Calculated properties

formula & space group & method & total magnetic moment allowing for noncollinear order [μB per formula unit] \\
\hline
Sr2Cu3O5 & Immm & r²SCAN+U, by a search for non-collinear orders & 0.00 \\
AlFe$_3$Zr$_2$ & P6$_3$/mmc & r²SCAN, by a search for non-collinear orders & 0.00 \\